Simulation summary

Within r2SCAN, SnAu₂Y [Fm3̄m] (remark: metallic, and in good metals electrons carry most of the heat) is found to have a Pugh's ductility index (B/G) of 5.69, a longitudinal wave velocity of 3.23 km s⁻¹, a speed of sound (transverse waves) of 1.22 km s⁻¹, a vm of 1.38 km s⁻¹, a T_Debye of 148 K and a κph,min of 0.41 W m-1 K-1.
Within r2SCAN, VMgO₃ [Cmcm] (uniaxial ε_[001] = -3%, ε⊥ = 0) is found to have a net spin moment of 0.2 Bohr magnetons per atom.
KNa2H3 [Immm] was studied in LDA, where its lowest zone-center optical phonon frequency (negative if imaginary) equals 48.52 1/cm.
Within r2SCAN+U, OsFeCa₂O₆ [Cm] is found to have a shear modulus μ of 78 GPa and a Young's modulus (Y) of 204 GPa.
Within r2SCAN+U, Cs4Ni3O6 [P-1] is found to have an energy above the convex hull of 0.0 meV atom⁻¹ and a volumetric mass density of 5.10 g/cm^3.
Within r2SCAN+D3(BJ)-ATM, WAlInO₆ [P3̄1c] (+1% (0001) biaxial strain) is found to have a lowest zone-center optical phonon frequency (negative if imaginary) of 105.4 1/cm, a relative permittivity εr (electronic contribution, averaged over directions) of 4.635, a static refractive index n(0) averaged over directions of 2.153 and a refractive index difference ne − no of -0.124.
NiLiO₂ [C2/m] was studied in r2SCAN+U, where its shear modulus μ equals 86 GPa and its Young's modulus (Y) equals 213 GPa.
Within r2SCAN, Ga₄Zn₃Sr₂Ge [P4̄m2] is found to have an imaginary part of the interband dielectric function at 3 eV of 18 and an imaginary part of the interband dielectric function at 5 eV of 5.5.
Within PBEsol, InNiNd₂ [Cmcm] is found to have a volume of 25 A^3/atom.
Within PBEsol+SOC, Ir₃VY₂ [R3̄m] is found to have an intraband plasma frequency Ωp of 4.1 eV, an rms electron speed at EF of 0.41 ×10⁶ m/s, an electronic density of states N(EF) for both spin directions of 0.66 per eV per atom, an electron–phonon coupling constant λ of 0.36, a transport electron-phonon coupling constant of 0.35 and an energy below which phonons contribute 50% of the transport coupling constant λtr of 18 meV.
Within r2SCAN+rVV10, the Sr₂TiO₄(001)/Au(111) interface is found to have a vertical distance across the interface of 2.59 Å.
Within r2SCAN+SOC, holes in CuGaTe2 [R3m] (remark: The undoped crystal's own electrons and holes change the coefficient by 10 μV/K or more up to 10²⁰ per cm³ at 300 K, up to 10²¹ at 600 K and up to 10²¹ at 900 K, and the second set's often at heavier doping and lower temperature too. Those values, of which some even have their sign reversed, hang on the overlap, and on giving electrons and holes the same relaxation time. r2SCAN can close a real gap. HSE06 gives these bands no gap) is found to have a highest power factor normalised by the relaxation time at 300 K of 2.2 ×10¹⁰ W/(m K² s), a highest power factor normalised by the relaxation time at 600 K of 6.1 ×10¹⁰ W/(m K² s) and a highest power factor normalised by the relaxation time at 900 K of 7.6 ×10¹⁰ W/(m K² s).
Within r2SCAN with HSE06 band edges, a Zn vacancy in kesterite-type SnZnCu₂Se₄ (remark: further charges may be stable) is found to have a (−1/0) defect level above the top of the valence band of 0.03 eV, a (−1/0) defect level below the bottom of the conduction band of 0.75 eV, a (−2/−1) defect level above the top of the valence band of 0.11 eV and a (−2/−1) defect level below the bottom of the conduction band of 0.67 eV.
CuCa₂N [Cmcm] was studied in r2SCAN, where its NN Ca–N separation equals 2.39 Å and its nearest-neighbour Cu–Cu distance equals 2.58 Å.
Within a fit to the RPA's screening (on r2SCAN's bands), Mo₂VCa₂Rb₃O₁₂ [Cc] is found to have a screening parameter μ of 1.33 Å⁻¹.
Ir₇La₂ [R3̄m] was studied in r2SCAN, where its incompressibility equals 211 GPa.